Pt5Ni5La2 (Pmmm, No. 47) | r²SCAN | ρλ product along the least favorable axis 20.8 ×10⁻¹⁶ Ω m² | current spin polarization 15 %
CmS2 (P2_1/c, No. 14) | r²SCAN | per-atom curium 6d orbital population (occupied states) 1.9 | per-atom curium 5f orbital population (occupied states) 7.1 | occupied Cm 5f band center relative to the VBM -3.00 eV | 3p orbital population per S atom (occupied states) 4.5 | sulfur 3p band centre (filled states only, valence band top at zero) -3.00 eV
ZrHfO4 (Pc, No. 7), Si-Sr pair (Si_Hf–Sr_Hf), chemically ordered alloy | HSE06 (remark: shallow levels aren't counted) | lower limit of the stable charge-state range -2 e
Ag2SrTeO6 (P2_1/c, No. 14) | r²SCAN | shortest Te–O bond length 1.89 angstrom | shortest Ag–O bond length 2.21 angstrom | shortest Sr–O bond length 2.37 angstrom
Fm-3m LaMg3 (111)/Fm-3m HfO2 (111) | r²SCAN+rVV10 | shortest interfacial contact distance 2.01 angstrom
PbFCl-type BaFI | r²SCAN | conduction-band effective mass 0.48 mₑ
Tl2MgP2 (P6_3/mmc, No. 194) | r²SCAN | DOS near EF (about ±0.2 eV) 0.162 states/eV per atom | Hill shear modulus 23.73 GPa | polycrystalline Young's modulus (Hill) 61.67 GPa | elastic stiffness constant C11 91.29 GPa | elastic stiffness constant C12 32.08 GPa | elastic stiffness constant C13 26.45 GPa
Cr2Ti3SbP6O24 (P1, No. 1) | r²SCAN+U shifted to the HSE06 gap | computed onset–gap separation (E_onset − E_gap) 0.00 eV | optical absorption edge at 10 μm⁻¹ (direct transitions only) 4.61 eV | direct absorption coefficient at 589 nm 0.00 per μm | theoretical maximum power conversion efficiency of a 0.5 μm thick solar cell from direct absorption 14.9 %
Ni3Pd3GeSi5 (P4mm, No. 99) | r²SCAN | V/N 13.1 Å³/atom
AlInP2 (P-4m2, No. 115) | r²SCAN | Kurtz–Perry effective second-harmonic generation coefficient dKP 26.9 pm/V | d_max for E(2ω) ∥ E(ω) 36.8 pm/V | Miller's delta 0.068 pm/V
ZnTlSbSe3 (P2_1/m, No. 11) | r²SCAN+rVV10 | 6s orbital population per Tl atom (occupied states) 1.9 | thallium 6s band centre (filled states only, valence band top at zero) -4.71 eV | 6p orbital population per Tl atom (occupied states) 1.0 | 3d orbital population per Zn atom (occupied states) 10 | zinc 3d band centre (filled states only, valence band top at zero) -6.89 eV | 5s orbital population per Sb atom (occupied states) 1.9
CoPt2Te6 (C2/m) | r²SCAN+rVV10 | E_exf 27.7 meV Å⁻² | exfoliation energy E_exf 122 meV per atom | E_exf (lower-energy stacking) 35.1 meV Å⁻² | monolayer density of states at the Fermi level 0.27 per eV per atom | single-layer work function Φ 5.03 eV
C17H19NO3 (P2_1, No. 4) | r²SCAN+rVV10 | 2p orbital population per C atom (occupied states) 2.7 | carbon 2p band centre (filled states only, valence band top at zero) -5.36 eV | 1s orbital population per H atom (occupied states) 0.6 | hydrogen 1s band centre (filled states only, valence band top at zero) -6.02 eV | 2p orbital population per O atom (occupied states) 4.5 | oxygen 2p band centre (filled states only, valence band top at zero) -4.08 eV
Au2Pb (Fd-3m) | HSE06 | computed bandgap energy 0.00 eV; vs experiment: band gap 0 eV (a metal, no gap)
F-43m GaAs (110)/Pnma SrTa2O6 (001), lattice match 2 | r²SCAN+rVV10 | ideal work of separation 0.543 J m⁻² | shortest interfacial contact distance 2.00 angstrom | interfacial dipole 1.17 eV
Sn2Ca2As3P (C2, No. 5) | HSE06 | computed minimum direct energy gap 1.45 eV
Fe2As3 (R-3c, No. 167) | r²SCAN+SOC | Fe orbital moment for magnetization along the a axis 0.047 μ_B
P4/nmm LaOBr(001) on Fd-3m Si(100) | r²SCAN+rVV10 | shortest interfacial contact distance 2.57 angstrom | interfacial dipole -0.503 eV
TiH (Fm-3m, No. 225), (311) surface plane | r²SCAN | surface energy γ 1.88 J m⁻²
Y7LaO12 (C2/c, No. 15), La antisite on the Y site (La_Y), site (0.22, 0.25, 0.72), multiplicity 8, Wyckoff letter f | DD-RSH-CAM | (0/1-) charge transition level above the VBM 6.14 eV | (0/1-) charge transition level below the CBM 0.78 eV | (1-/2-) charge transition level above the VBM 6.85 eV | (1-/2-) charge transition level below the CBM 0.07 eV
MnTi2Sb3 (P6_3/mmc, No. 194) | r²SCAN | calculated density 6.51 g/cm^3 | formation energy with respect to competing phases 2 meV per atom | cohesive energy 3.84 eV per atom | DOS(EF) 0.38 per eV per atom
Rh2Te2BrCl (Cm, No. 8) | r²SCAN+rVV10 shifted to the HSE06 gap | refractive index in the long-wavelength limit 3.22 | ε∞ 10.3 | index of refraction at 589 nm 4.27 | birefringence in the long-wavelength limit 0.489 | birefringence Δn at 589 nm 1.267 | optical absorption edge at 1 μm⁻¹ (direct transitions only) 1.71 eV
Pd(111) on NaF(110) (rock salt structure) | r²SCAN+rVV10 | interface spacing 2.52 angstrom
ScAl3 on SiGe(001) | r²SCAN with HSE06 band edges (remark: this method failed its lab check) | Ec − EF at the interface 0.50 eV | EF − Ev at the interface 0.54 eV